Simulation summary

Li2TiS3 (R-3) | r²SCAN | cell volume V (hexagonal axes, 36 atoms) 588.2 Å³ | volume per atom 16.34 Å³
Cd2HfO4 (C2/m) | PET-MAD-S 1.6 (machine-learned potential) | unit cell volume (14 atoms) 188.1 Å³